## monoclinic La4SnSbSe2 (P2/m), neutral missing Sn atom (V_Sn), 32-atom supercell, referenced to the pure elements
r2SCAN+D3(BJ)+SOC results
remark: doubtful: it includes the strain energy of another functional's geometry
E_form: 2.90 eV

## monoclinic Cd2SnO4 (C2/m), neutral missing Cd atom (V_Cd), 28-atom supercell, referenced to the pure elements
BLYP results
remark: doubtful: it includes the strain energy of another functional's geometry
E_form: 4.16 eV

## Pb3CdSn2Se6 (P1), neutral Se vacancy (next to 2 Cd, 2 Pb and 2 Sn), 24-atom cell, from the pure elements
r2SCAN results
E_form: 2.21 eV

## hexagonal HfPdSn (P63mc), neutral Sn on the Hf site (Sn_Hf), 36-atom supercell, referenced to the pure elements
r2SCAN results
E_form: 2.38 eV